Computed values

Task: estimate the r²SCAN result for Y17Al12 (I-43m).
Answer: aluminum electric field gradient (Vzz) 2.16 ×10²¹ V/m², EFG asymmetry (Al) 0.19, magnitude of the Al quadrupole coupling constant 7.66 MHz and highest Al NQR frequency 2.28 MHz

Q: What does r²SCAN give for Sn6RhLa2 (Amm2)?
A: The mean Bader basin volume V_Bader of La is 24.1 Å^3, the mean Bader basin volume V_Bader of Rh is 22.8 Å^3 and the mean Bader basin volume V_Bader of Sn is 29.3 Å^3.

Q: What does GGA-PBEsol give for thallium(I) arsenate (P-43n)?
A: The average volume per atom is 19.7 Å3/atom.

Task: estimate the r2SCAN+rVV10 result for C8H8Br2N4O2Re (C2/c).
Answer: Re 5d electron count per atom (filled states) 5.5, centroid of the occupied Re 5d PDOS (E_VBM = 0) -2.90 eV, C 2p electron count per atom (filled states) 2.6, centroid of the occupied C 2p PDOS (E_VBM = 0) -5.99 eV, O 2p electron count per atom (filled states) 4.5 and centroid of the occupied O 2p PDOS (E_VBM = 0) -6.54 eV

Q: What does GGA-PBEsol give for RuPSe (P21/c) (at 12 gigapascals)?
A: The calculated direct gap Eg,dir is 0.983 eV.

Task: estimate the r²SCAN result for MnZn3S4 (P3m1).
Answer: first-neighbor distance r(Zn–S) 2.34 angstrom and first-neighbor distance r(Mn–S) 2.38 angstrom

Q: What does LDA give for In2Ir3Zr2 (R-3m) (remark: doubtful: it includes the strain energy of another functional's geometry)?
A: The E_form is -0.63 eV per atom.

Q: What does GGA-PBEsol give for AlMg2B6 (R-3m)?
A: The density of electronic states g(E) within roughly 0.4 eV on either side of the Fermi level is 0.172 states/eV per atom, the VRH shear modulus G is 125.5 GPa, the VRH Young's modulus is 301.5 GPa, the maximum zone-centre vibrational frequency of the computational cell is 831.9 1/cm, the excess enthalpy over a mechanical mixture of P6/mmm AlB2 and P6/mmm MgB2 is -23.85 meV atom⁻¹ and the ν_VRH is 0.201.

Task: estimate the r2SCAN+rVV10 result for VAuSrTe3 (P21/m).
Answer: E_form -0.83 eV per atom

Task: estimate the r2SCAN+U result for Ta3PuRb2O12 (R-3m).
Answer: average Rb Bader charge 0.92 e, average Pu Bader charge 2.83 e, average Ta Bader charge 3.06 e and average O Bader charge -1.16 e

Q: What does r2SCAN+rVV10 give for C12H11Cl2HgNOS (P-1)?
A: The average volume per atom is 11.6 Å3/atom.

Q: What does GGA-PBEsol give for BaYAgS2Te (Cmcm)?
A: The effective mass of electrons is 0.72 m_0.